Computed values

BiIrTe (P213) / PBE / unit-cell volume: 288.7 Å³ / number of formula units Z: 4
Co3Rh (P-6m2) / PBE / unit-cell volume: 47.67 Å³ / number of formula units Z: 1 / volume per atom: 11.92 Å³
Y5Pb3 (P63/mcm) / PBE / unit-cell volume (Z = 2): 474.4 Å³
monoclinic gallium(II) telluride / HSE06+D3 / unit-cell volume: 684.7 Å³ / number of atoms in the cell: 24